Calculated properties

Mo$_4$Y$_2$O$_{15}$ [No. 14], Co replacing Mo, site 4e at 0.12 0.1 0.16 by r2SCAN with HSE06 band edges -> double acceptor level (-1/-2) above E$_v$ 3.14 eV, double acceptor level (-1/-2) below E$_c$ 1.66 eV, triple acceptor level (-2/-3) above E$_v$ 4.46 eV, triple acceptor level (-2/-3) below E$_c$ 0.34 eV
ZrMgN$_2$ [No. 141], native Mg interstitial by r2SCAN with HSE06 band edges (remark: further charges may be stable) -> double donor level (+2/+1) above E$_v$ 1.59 eV, double donor level (+2/+1) below E$_c$ 0.01 eV, donor level (+1/0) above E$_v$ 1.59 eV, donor level (+1/0) below E$_c$ 0.00 eV
Al$_3$CuP$_2$Se$_2$ [No. 115], C replacing P by DD-RSH-CAM -> acceptor level (0/-1) above E$_v$ 0.18 eV, acceptor level (0/-1) below E$_c$ 2.22 eV
PrNaO$_2$ [No. 141], Mg replacing Pr by r2SCAN with HSE06 band edges (remark: further charges may be stable; 4f levels left out) -> acceptor level (0/-1) above E$_v$ 1.18 eV, acceptor level (0/-1) below E$_c$ 3.56 eV
anti-Ruddlesden–Popper Bi$_2$Ca$_4$O, native Ca interstitial by r2SCAN+rVV10 with HSE06 band edges (remark: further charges may be stable) -> double donor level (+2/+1) above E$_v$ 1.40 eV, double donor level (+2/+1) below E$_c$ 0.02 eV, donor level (+1/0) above E$_v$ 1.42 eV, donor level (+1/0) below E$_c$ 0.01 eV
BeNa$_2$B$_2$O$_5$ [No. 15], Al replacing Be by HSE06 -> donor level (+1/0) above E$_v$ 6.00 eV, donor level (+1/0) below E$_c$ 0.76 eV, acceptor level (0/-1) above E$_v$ 6.19 eV, acceptor level (0/-1) below E$_c$ 0.57 eV
wurtzite indium monophosphide, native P interstitial by HSE06 (remark: further charges may be stable) -> transition level (+3/+1) above E$_v$ 0.08 eV, transition level (+3/+1) below E$_c$ 1.40 eV, donor level (+1/0) above E$_v$ 0.77 eV, donor level (+1/0) below E$_c$ 0.70 eV, acceptor level (0/-1) above E$_v$ 1.28 eV, acceptor level (0/-1) below E$_c$ 0.20 eV
hexagonal dysprosium sesquioxide, C replacing O, site 1a at 0 0 0 by DD-RSH-CAM (remark: further charges may be stable; 4f levels left out) -> transition level (+4/+3) above E$_v$ 3.25 eV, transition level (+4/+3) below E$_c$ 3.71 eV, transition level (+3/+1) below E$_c$ 3.38 eV, donor level (+1/0) above E$_v$ 3.59 eV, donor level (+1/0) below E$_c$ 3.36 eV
Zn$_7$P$_{10}$ [No. 43], Se replacing P, site 16b at 0.08 0.25 0.21 by HSE06 (remark: further charges may be stable) -> donor level (+1/0) above E$_v$ 2.10 eV, donor level (+1/0) below E$_c$ 0.02 eV
A-type lanthanum sesquioxide, Si interstitial defect by r2SCAN with HSE06 band edges (remark: further charges may be stable) -> transition level (+4/+2) above E$_v$ 3.07 eV, transition level (+4/+2) below E$_c$ 2.22 eV, transition level (+2/0) above E$_v$ 4.17 eV, transition level (+2/0) below E$_c$ 1.12 eV
BaSrZn2O2Se2 [P3m1], Zn vacancy, site 1c at 2/3 1/3 0.77 by r2SCAN with HSE06 band edges -> triple donor level (+3/+2) above E$_v$ 0.20 eV, triple donor level (+3/+2) below E$_c$ 2.94 eV, transition level (+2/0) above E$_v$ 0.61 eV, transition level (+2/0) below E$_c$ 2.52 eV, transition level (0/-2) above E$_v$ 1.40 eV, transition level (0/-2) below E$_c$ 1.73 eV
PbSb2O6-type CaSb2O6 [P-31m], interstitial O by HSE06 -> double donor level (+2/+1) above E$_v$ 0.67 eV, double donor level (+2/+1) below E$_c$ 4.11 eV, donor level (+1/0) above E$_v$ 1.67 eV, donor level (+1/0) below E$_c$ 3.11 eV, transition level (0/-2) above E$_v$ 4.01 eV, transition level (0/-2) below E$_c$ 0.77 eV